β-beryllium monoxide by DFT (r2SCAN) => frequency of the highest polar LO mode 1171 1/cm; vs expt.: BeO (wurtzite, P63mc): zone-centre LO phonon 1085 cm⁻¹ (single crystal, A1)
PdSrF<sub>4</sub> (I4/mcm, No. 140) by DFT (r2SCAN) => frequency of the highest polar LO mode 561 1/cm
double perovskite TiNiLa<sub>2</sub>O<sub>6</sub> by r²SCAN+U and HSE06 => frequency of the highest polar LO mode 686 1/cm
PdSiS<sub>3</sub> (C2/m, No. 12) by r²SCAN and r²SCAN+rVV10 => frequency of the highest polar LO mode 582 1/cm
manganese fluosilicate (MnSiF<sub>6</sub>) (R-3, No. 148) by r²SCAN+U and HSE06 => frequency of the highest polar LO mode 846 1/cm
2H-caesium nickel fluoride by r²SCAN+U and HSE06 => frequency of the highest polar LO mode 460 1/cm
RuBaO<sub>4</sub> (P2<sub>1</sub>/c, No. 14) by r²SCAN and HSE06 => frequency of the highest polar LO mode 867 1/cm
BiMn2O5 (Pbam) by r²SCAN+U and HSE06 => frequency of the highest polar LO mode 705 1/cm
CuWO3F2 (P21/m) by PBEsol+U => frequency of the highest polar LO mode 1050 1/cm
dibismuth tetroxide (BiO<sub>2</sub>) (Pmc2<sub>1</sub>, No. 26) by DFT (r2SCAN) => frequency of the highest polar LO mode 648 1/cm
V<sub>4</sub>Mn<sub>2</sub>Ba<sub>3</sub>O<sub>14</sub>F<sub>2</sub> (C2/m, No. 12) by r²SCAN+U and HSE06 => frequency of the highest polar LO mode 962 1/cm
Ca<sub>2</sub>SrBaSb<sub>2</sub>O (I4mm, No. 107) by r²SCAN and r²SCAN+rVV10 => frequency of the highest polar LO mode 342 1/cm
calcium zinc oxysulfide (CaZnOS) (Cmc2<sub>1</sub>, No. 36) by DFT (r2SCAN) => frequency of the highest polar LO mode 613 1/cm
MoVSrO<sub>6</sub> (P1, No. 1) by r²SCAN+U and HSE06 => frequency of the highest polar LO mode 862 1/cm
MgSiF6 (R-3) by DFT (r2SCAN) => frequency of the highest polar LO mode 863 1/cm
double perovskite OsNd<sub>2</sub>LiO<sub>6</sub> by r²SCAN and HSE06 => frequency of the highest polar LO mode 693 1/cm
HfCrAgSe<sub>4</sub> (Imma, No. 74) by r²SCAN and PBEsol+U => frequency of the highest polar LO mode 265 1/cm
SnKAs (P6<sub>3</sub>mc, No. 186) by r²SCAN and r²SCAN+rVV10 => frequency of the highest polar LO mode 219 1/cm
Tb<sub>3</sub>Si<sub>2</sub>S<sub>8</sub>I (C2/c, No. 15) by DFT (r2SCAN) => frequency of the highest polar LO mode 584 1/cm
PtY<sub>2</sub>CaO<sub>6</sub> (P2<sub>1</sub>/c, No. 14) by DFT (r2SCAN) => frequency of the highest polar LO mode 697 1/cm
ScBiF<sub>6</sub> (R-3, No. 148) by DFT (r2SCAN) => frequency of the highest polar LO mode 591 1/cm
CuTbS<sub>2</sub> (P2<sub>1</sub>/c, No. 14) by DFT (r2SCAN) => frequency of the highest polar LO mode 329 1/cm
gasparite-(La) (lanthanum orthoarsenate) by DFT (r2SCAN) => frequency of the highest polar LO mode 911 1/cm
TiP<sub>2</sub>Se<sub>6</sub> (R3, No. 146) by r²SCAN and r²SCAN+rVV10 => frequency of the highest polar LO mode 514 1/cm
lithium barium orthophosphate (LiBaPO<sub>4</sub>) (P31c, No. 159) by DFT (r2SCAN) => frequency of the highest polar LO mode 1112 1/cm
NbAg<sub>3</sub>Te<sub>2</sub>S<sub>2</sub> (Cmm2, No. 35) by r²SCAN and r²SCAN+rVV10 => frequency of the highest polar LO mode 399 1/cm
K<sub>3</sub>SiTe<sub>3</sub> (C2/m, No. 12) by r²SCAN and r²SCAN+rVV10 => frequency of the highest polar LO mode 363 1/cm
tellurium(IV) oxide (TeO<sub>2</sub>) (P-1, No. 2) by r²SCAN and r²SCAN+rVV10 => frequency of the highest polar LO mode 756 1/cm
wolframite-type manganese(II) molybdate by r²SCAN+U and HSE06 => frequency of the highest polar LO mode 875 1/cm
GdCsS<sub>2</sub> (R-3m, No. 166) by r²SCAN+rVV10 and HSE06 => frequency of the highest polar LO mode 287 1/cm
SrGaAlS4 (P4/nbm) by DFT (r2SCAN) => frequency of the highest polar LO mode 511 1/cm
CaCu2O2 (I41/amd) by DFT (r2SCAN) => frequency of the highest polar LO mode 686 1/cm